With r2SCAN+U+rVV10, we obtain for trigonal Mo3SeCl7 (#156) a total magnetic moment per formula unit of 0.00 μB. With r2SCAN+rVV10+SOC, we obtain for brucite-type H2CoO2 (remark: other calculations of this phase find no net moment) a total magnetic moment of 3.00 μB/formula unit. Calculations on rhombohedral strontium hafnium nitride SrHf3N4 (#166) with r2SCAN yield a total spin moment per formula unit of 0.00 μB. With r2SCAN, we obtain for WMo2Cr (P4/mmm) a total spin moment of 0.25 μB/formula unit. With r2SCAN+U, we obtain for monoclinic TiRhCuAgO4 (#6) (remark: the magnetic order is undecided) a total spin moment per formula unit of 0.07 μB. Calculations on hexagonal ScHBr2 (#194) with r2SCAN yield a magnetic moment per formula unit of 0.00 μB. With r2SCAN+rVV10, we obtain for LaBi (Fm-3m) a magnetic moment per formula unit of 0.00 μB. With PBEsol, we obtain for tetragonal Cr-Co compound CrCo3 (#139) (remark: doubtful) a total spin moment of 1.51 μB/formula unit. Calculations on monoclinic Sn2IrMn2Sc3Ge (#6) with N12 (remark: another spin order may be lower) yield a total spin moment of 5.07 μB per formula unit. Calculations on beta-Ca3N2 with r2SCAN yield a magnetic moment per formula unit of 0.00 μB. Calculations on rhombohedral Co-Pt-Ni compound CoPt2Ni (#160) with PBEsol (remark: another spin order may be lower) yield a magnetic moment of 3.06 μB per formula unit. Calculations on hexagonal titanium niobium boride TiNbB4 (#191) with r2SCAN yield a magnetic moment of 0.00 μB/formula unit. Calculations on monoclinic yttrium hafnium niobium oxide YHf2NbO8 (#5) with r2SCAN yield a magnetic moment of 0.00 μB/formula unit. With PBEsol, we obtain for monoclinic titanium zinc oxide Ti4Zn2O (#12) a net magnetic moment of 0.00 μB/formula unit. Calculations on tetragonal Co-Cu-Sn compound Co4CuSn5 (#123) with PBEsol+SOC (remark: another spin order may be lower) yield a total spin moment of 2.21 μB/formula unit. Calculations on Y2Co2Te (P-6m2) with MN15-L (remark: another spin order may be lower) yield a net magnetic moment of 2.42 μB per formula unit.